First-principles data

We ran DFT (r2SCAN) on Mo2Co2PtNi in P4/mmm, tetragonal (on the lattice of Fe2Co2PtNi) and found that its frequency of the lowest Γ-point optical mode (negative values denote imaginary frequencies) is 106.8 cm-1. When AlHf23N12 in Pmm2, orthorhombic is calculated with DFT-PBEsol, the formation enthalpy is -1.28 eV atom⁻¹. When the TiS/α-Ga2O3(0001) contact is calculated with DFT (r2SCAN), the interface energy is -1.70 J m⁻². We ran r2SCAN+U on Rb2PuBr4F2 in P-1, triclinic and found that its magnetic moment is 0.44 Bohr magnetons per atom. We ran DFT (r2SCAN) on Y2CoRhAl4 in Amm2, orthorhombic and found that its DOS at the Fermi level is 0.64 per eV per atom. When HgGaTeCl in P3m1 is calculated with r2SCAN+rVV10, the V/N is 31.9 Å³ per atom. We ran r2SCANh on ReAlPb in I4mm, tetragonal and found that its V/N is 17.4 Å³ per atom. We ran DFT (r2SCAN) on Mg3In2Ga2 in P-1, triclinic and found that its CIELAB lightness L* is 93, its redness (a*) is 0.00, its colour coordinate b* is -1 and its C* is 1. When NaK4NBr2 in R-3m, rhombohedral is calculated with DFT (r2SCAN), the crystallographic density Dx is 2.373 g/cc, the average nearest-neighbor distance is 2.952 Å, the a-axis length is 4.914 Å, the unit cell dimension c is 35.46 Å and the mean distance between the K site and its first-shell neighbors is 2.976 Å. When Fm-3m SrTe(100) on P-3m1 BaMg2Bi2(10-11) is calculated with r2SCAN+rVV10, the work of interfacial separation is 0.657 J m⁻², the minimum interfacial distance is 2.89 Å and the interface dipole potential is -0.323 eV. When NbMoGe in Pnma, orthorhombic is calculated with DFT (r2SCAN), the Drude plasma energy ħΩ_p is 3.65 eV, the Fermi velocity vF (rms) is 3.52 ×10⁵ m/s, the resistivity–mean free path product (ρλ) is 14.1 ×10⁻¹⁶ Ω m², the minimum plasma energy ħω_p is 3.09 eV, the largest intraband plasma frequency is 4.34 eV and the figure of merit ρλ along the optimal transport axis is 10.7 ×10⁻¹⁶ Ω m². We ran hybrid DFT (HSE06) on ScRhIr5SnB in Imm2, orthorhombic and found that its calculated E_gap is 0.00 eV.